Simulation summary

According to r2SCAN, CaCu5-type LaNi5 has a distance to the convex hull of 0.0 meV/atom, a cohesive energy (E_coh) of 4.77 eV per atom, a DOS(EF) of 0.70 per eV per atom, a bare linear specific-heat coefficient γb of 9.84 mJ/(mol K²) and a calculated density of 8.56 g/cm^3. In experiments on LaNi5 (P6/mmm), the Sommerfeld coefficient is 36.48 mJ/(mol K²) (Haucke compound, polycrystal, low-temperature calorimetry) and the density is 8.3 g/cm³.